Computed values

Crystal & Space group & Theory & Result \\
\hline
HoMn2Si2 & I4/mmm & r²SCAN & elastic constant C$_{11}$ 216 GPa; elastic constant C$_{12}$ 110 GPa; elastic constant C$_{13}$ 75.5 GPa; elastic constant C$_{33}$ 231 GPa; elastic constant C$_{44}$ 107 GPa; elastic constant C$_{66}$ 123 GPa \\
MgPtGa2 & Cmcm & r²SCAN & elastic constant C$_{44}$ 37.5 GPa; elastic constant C$_{55}$ 58.6 GPa; elastic constant C$_{66}$ 36.8 GPa \\
SrMgCu$_{2}$ & P6$_{3}$/mmc, #194 & r²SCAN & elastic constant C$_{11}$ 82.6 GPa; elastic constant C$_{12}$ 48.9 GPa; elastic constant C$_{13}$ 18.0 GPa; elastic constant C$_{33}$ 60.7 GPa; elastic constant C$_{44}$ 13.8 GPa \\
HoMn$_{6}$Ge$_{6}$ & P6/mmm, #191 & r²SCAN & elastic constant C$_{11}$ 268 GPa; elastic constant C$_{12}$ 65.1 GPa; elastic constant C$_{13}$ 57.2 GPa; elastic constant C$_{33}$ 321 GPa; elastic constant C$_{44}$ 84.3 GPa \\
HoPdSn & P$\bar{6}$2m, #189 & r²SCAN & elastic constant C$_{11}$ 172 GPa; elastic constant C$_{12}$ 67.7 GPa; elastic constant C$_{13}$ 84.7 GPa; elastic constant C$_{33}$ 137 GPa; elastic constant C$_{44}$ 59.9 GPa \\
Ba$_{4}$LaIr$_{3}$O$_{12}$ & C2/m, #12 & r²SCAN & elastic constant C$_{46}$ 8.2 GPa \\
TiNiPd & C2/m, #12 & r²SCAN & elastic constant C$_{11}$ 286 GPa; elastic constant C$_{12}$ 141 GPa; elastic constant C$_{13}$ 145 GPa; elastic constant C$_{22}$ 216 GPa; elastic constant C$_{23}$ 162 GPa; elastic constant C$_{33}$ 248 GPa \\
SrSnGe & P3m1, #156 & r²SCAN & elastic constant C$_{11}$ 91.9 GPa; elastic constant C$_{12}$ 29.2 GPa; elastic constant C$_{13}$ 26.7 GPa; elastic constant C$_{33}$ 57.8 GPa; elastic constant C$_{44}$ 31.8 GPa; elastic constant C$_{14}$ -14.0 GPa \\
La3Mg2Au3Al & Amm2 & r²SCAN & elastic constant C$_{44}$ 21.8 GPa; elastic constant C$_{55}$ 33.2 GPa; elastic constant C$_{66}$ 35.4 GPa \\
tantalum(V) oxide (Ta$_{2}$O$_{5}$) & Pbam, #55 & r²SCAN & elastic constant C$_{11}$ 48.0 GPa; elastic constant C$_{12}$ 45.0 GPa; elastic constant C$_{13}$ -38.8 GPa; elastic constant C$_{22}$ 61.0 GPa; elastic constant C$_{23}$ -31.5 GPa; elastic constant C$_{33}$ 157 GPa \\
C$_{12}$H$_{16}$N$_{4}$Na & C2/c, #15 & r²SCAN+rVV10 & elastic constant C$_{46}$ -5.3 GPa \\
Ag$_{3}$BiF$_{7}$ & Cm, #8 & r²SCAN & elastic constant C$_{11}$ 64.2 GPa; elastic constant C$_{12}$ 56.8 GPa; elastic constant C$_{13}$ 49.9 GPa; elastic constant C$_{22}$ 95.6 GPa; elastic constant C$_{23}$ 55.5 GPa; elastic constant C$_{33}$ 78.3 GPa \\
ZnMnCr$_{2}$O$_{6}$ & R3, #146 & r²SCAN+U & elastic constant C$_{15}$ -7.0 GPa \\
C$_{22}$H$_{16}$N$_{2}$ & P$\bar{1}$, #2 & r²SCAN+rVV10 & elastic constant C$_{24}$ -11.5 GPa; elastic constant C$_{25}$ 11.0 GPa; elastic constant C$_{26}$ -18.9 GPa; elastic constant C$_{34}$ -0.9 GPa; elastic constant C$_{35}$ -0.6 GPa; elastic constant C$_{36}$ -2.2 GPa \\
MnPtAl & P6$_{3}$/mmc, #194 & r²SCAN & elastic constant C$_{11}$ 282 GPa; elastic constant C$_{12}$ 144 GPa; elastic constant C$_{13}$ 79.5 GPa; elastic constant C$_{33}$ 232 GPa; elastic constant C$_{44}$ 32.7 GPa \\
Mn2CrO4 & C2/c & r²SCAN+U & elastic constant C$_{44}$ 72.2 GPa; elastic constant C$_{55}$ 67.8 GPa; elastic constant C$_{66}$ 82.8 GPa; elastic constant C$_{15}$ 0.3 GPa; elastic constant C$_{25}$ 10.0 GPa; elastic constant C$_{35}$ -4.9 GPa \\
EuZn & Pm$\bar{3}$m, #221 & r²SCAN & elastic constant C$_{11}$ 61.6 GPa; elastic constant C$_{12}$ 25.1 GPa; elastic constant C$_{44}$ 34.3 GPa \\
RhPdZn$_{4}$ & C2/m, #12 & r²SCAN & elastic constant C$_{46}$ -1.9 GPa \\
Zr$_{3}$PdPt$_{2}$Zn$_{2}$Al & Amm2, #38 & r²SCAN & elastic constant C$_{44}$ 52.8 GPa; elastic constant C$_{55}$ 77.4 GPa; elastic constant C$_{66}$ 80.2 GPa \\
SrCa$_{3}$Ni & P$\bar{1}$, #2 & r²SCAN+rVV10 & elastic constant C$_{24}$ 3.8 GPa; elastic constant C$_{25}$ -1.1 GPa; elastic constant C$_{26}$ -7.3 GPa; elastic constant C$_{34}$ -2.5 GPa; elastic constant C$_{35}$ -2.3 GPa; elastic constant C$_{36}$ 0.9 GPa \\
Zr$_{5}$TiPd$_{4}$ & P4/mmm, #123 & r²SCAN & elastic constant C$_{11}$ 163 GPa; elastic constant C$_{12}$ 103 GPa; elastic constant C$_{13}$ 119 GPa; elastic constant C$_{33}$ 168 GPa; elastic constant C$_{44}$ 44.8 GPa; elastic constant C$_{66}$ 37.8 GPa \\
lanthanum pentaphosphide (LaP$_{5}$) & P2$_{1}$/m, #11 & r²SCAN & elastic constant C$_{46}$ -11.3 GPa \\
DyZnTl & P63/mmc & r²SCAN & elastic constant C$_{11}$ 151 GPa; elastic constant C$_{12}$ 51.8 GPa; elastic constant C$_{13}$ 43.3 GPa; elastic constant C$_{33}$ 92.8 GPa; elastic constant C$_{44}$ 54.7 GPa \\
Ca2NiIr2 & Immm & r²SCAN & elastic constant C$_{44}$ 28.2 GPa; elastic constant C$_{55}$ 27.6 GPa; elastic constant C$_{66}$ 54.0 GPa \\
indium monobismuthide (InBi) & I4/m, #87 & r²SCAN+rVV10 & elastic constant C$_{11}$ 81.1 GPa; elastic constant C$_{12}$ 18.0 GPa; elastic constant C$_{13}$ 31.3 GPa; elastic constant C$_{33}$ 89.1 GPa; elastic constant C$_{44}$ 0.1 GPa; elastic constant C$_{66}$ 11.8 GPa \\
BaAsO$_{3}$ & P1, #1 & r²SCAN & elastic constant C$_{24}$ -4.1 GPa; elastic constant C$_{25}$ -0.2 GPa; elastic constant C$_{26}$ -1.7 GPa; elastic constant C$_{34}$ -9.1 GPa; elastic constant C$_{35}$ 7.9 GPa; elastic constant C$_{36}$ -5.3 GPa \\
La$_{8}$O$_{5}$N$_{3}$ & R$\bar{3}$m, #166 & r²SCAN & elastic constant C$_{11}$ 222 GPa; elastic constant C$_{12}$ 84.0 GPa; elastic constant C$_{13}$ 93.6 GPa; elastic constant C$_{33}$ 205 GPa; elastic constant C$_{44}$ 76.7 GPa; elastic constant C$_{14}$ -12.7 GPa \\
V$_{3}$GaN & Cmcm, #63 & r²SCAN & elastic constant C$_{44}$ 60.1 GPa; elastic constant C$_{55}$ 115 GPa; elastic constant C$_{66}$ 155 GPa \\
C$_{20}$H$_{20}$CdN$_{2}$O$_{8}$ & P$\bar{1}$, #2 & r²SCAN+rVV10 & elastic constant C$_{44}$ 17.3 GPa; elastic constant C$_{55}$ 10.1 GPa; elastic constant C$_{66}$ 8.0 GPa; elastic constant C$_{14}$ 0.6 GPa; elastic constant C$_{15}$ -0.1 GPa; elastic constant C$_{16}$ -0.1 GPa \\
dipotassium tetraborate (K$_{2}$B$_{4}$O$_{7}$) & P$\bar{1}$, #2 & r²SCAN & elastic constant C$_{24}$ 3.4 GPa; elastic constant C$_{25}$ 7.2 GPa; elastic constant C$_{26}$ -0.7 GPa; elastic constant C$_{34}$ -13.2 GPa; elastic constant C$_{35}$ -10.4 GPa; elastic constant C$_{36}$ 4.0 GPa \\
RbHf$_{2}$Br$_{9}$ & P2/c, #13 & r²SCAN+rVV10 & elastic constant C$_{11}$ 23.4 GPa; elastic constant C$_{12}$ 6.6 GPa; elastic constant C$_{13}$ 12.4 GPa; elastic constant C$_{22}$ 22.1 GPa; elastic constant C$_{23}$ 8.4 GPa; elastic constant C$_{33}$ 25.8 GPa \\
ScPtSi$_{3}$ & P2/m, #10 & r²SCAN & elastic constant C$_{11}$ 224 GPa; elastic constant C$_{12}$ 78.7 GPa; elastic constant C$_{13}$ 117 GPa; elastic constant C$_{22}$ 156 GPa; elastic constant C$_{23}$ 90.0 GPa; elastic constant C$_{33}$ 303 GPa \\